When ZnMgGeO4 in No. 74 is calculated with DFT-HSE06, the calculated band gap is 4.2 eV.